Formula, Symmetry, Method, Result
monoclinic ScTaNb₂C₄, P2/m, r2SCAN, ε2^inter(0.5 eV) 63; ε2^inter(0.75 eV) 20; ε2^inter(1 eV) 12; ε2^inter(1.25 eV) 9.2; ε2^inter(1.5 eV) 7.6; ε2^inter(2 eV) 7.6
hexagonal BaLaPd₄Sn₂, P6̄m2, r2SCAN, ε2^inter(3 eV) 6.9; ε2^inter(5 eV) 6.1
rhombohedral Pd₃Se₂, R32, r2SCAN, ε2^inter(0.5 eV) 23; ε2^inter(0.75 eV) 44; ε2^inter(1 eV) 56; ε2^inter(1.25 eV) 36; ε2^inter(1.5 eV) 21; ε2^inter(2 eV) 17
orthorhombic BaAlSn₃, Cmcm, r2SCAN, ε2^inter(0.5 eV) 61; ε2^inter(0.75 eV) 22; ε2^inter(1 eV) 16; ε2^inter(1.25 eV) 17; ε2^inter(1.5 eV) 18; ε2^inter(2 eV) 22
Ca2AgGa3Al4, P-4m2, r2SCAN, ε2^inter(3 eV) 23; ε2^inter(5 eV) 5.7
hexagonal SrCaSi, P6̄2m, r2SCAN, ε2^inter(0.5 eV) 4.2; ε2^inter(0.75 eV) 2.9; ε2^inter(1 eV) 1.9; ε2^inter(1.25 eV) 4.2; ε2^inter(1.5 eV) 12; ε2^inter(2 eV) 21
monoclinic Sc₄Pd₂Pt₃, C2/m, r2SCAN, ε2^inter(0.5 eV) 78; ε2^inter(0.75 eV) 56; ε2^inter(1 eV) 36; ε2^inter(1.25 eV) 23; ε2^inter(1.5 eV) 18; ε2^inter(2 eV) 12
orthorhombic Au₂AgSb, Pmc2₁, r2SCAN, ε2^inter(3 eV) 9.2; ε2^inter(5 eV) 5.3
Ta2Nb5Mo, I4/mmm, r2SCAN, ε2^inter(0.5 eV) 75; ε2^inter(0.75 eV) 24; ε2^inter(1 eV) 13; ε2^inter(1.25 eV) 12; ε2^inter(1.5 eV) 15; ε2^inter(2 eV) 20
tetragonal SrNb₇O₉, P4/mmm, r2SCAN, ε2^inter(3 eV) 10; ε2^inter(5 eV) 6.1
orthorhombic YSc₃As₄, Cmmm, r2SCAN, ε2^inter(3 eV) 12; ε2^inter(5 eV) 8.1
TaCuGa, I4/mmm, r2SCAN, ε2^inter(3 eV) 16; ε2^inter(5 eV) 11